DFT results

| crystal | symmetry | functional | interband part of Im ε(ω) at a photon energy of 3 eV | interband part of Im ε(ω) at a photon energy of 5 eV |
|---|---|---|---|---|
| CaMgAg4 | F-43m | r2SCAN | 5.1 | 2.3 |
| Zr3Pt3Zn2Al | Amm2 | r2SCAN | 13 | 11 |